DFT results

tetragonal palladium sulfide by vdW-DF3-opt2 -> cell volume 277.1 Å³, number of atoms in the cell 16
AlB<sub>2</sub>Ir<sub>5</sub>Sc<sub>2</sub> (space group Pmmm, orthorhombic) by r2SCAN meta-GGA -> cell volume 138.4 Å³, number of formula units Z 1
MoSTe (space group Cm, monoclinic) by PET-MAD-S 1.6+D3(BJ) (machine-learned potential) -> cell volume 392.7 Å³, number of atoms in the cell 18
Mg2ZrN2 (space group P-3m1) by r²SCAN+rVV10 -> cell volume (5 atoms) 68.00 Å³
BCuNi<sub>2</sub> (space group C2/m, monoclinic) by r2SCAN meta-GGA -> cell volume (16 atoms) 152.0 Å³
RuZn<sub>4</sub> (space group I4/m, tetragonal) by r2SCAN meta-GGA -> cell volume (Z = 2) 136.3 Å³
CaMgAsCl (space group R-3m) by PET-OMAD-S+D3(BJ) (machine-learned potential) -> cell volume (hexagonal axes, 24 atoms) 543.9 Å³, volume per atom 22.66 Å³
zinc gallium selenide (space group P-42m, tetragonal) by AM05 -> cell volume (7 atoms) 166.4 Å³, volume per atom 23.77 Å³
ordered Si<sub>0.5</sub>Ge<sub>0.5</sub> (space group P3m1, trigonal) by PET-OMat-S (machine-learned potential) -> cell volume (12 atoms) 263.7 Å³
Co<sub>4</sub>Fe<sub>5</sub>Pd (space group P4/m, tetragonal) by EAM (force field) -> cell volume 116.8 Å³, number of formula units Z 1, volume per atom 11.68 Å³
RuSb (space group P6<sub>3</sub>/mmc, hexagonal) by r2SCAN meta-GGA -> cell volume 76.00 Å³, number of atoms in the cell 4
OPtSe (space group P3m1, trigonal) by rVV10 -> cell volume (3 atoms) 47.33 Å³, volume per atom 15.78 Å³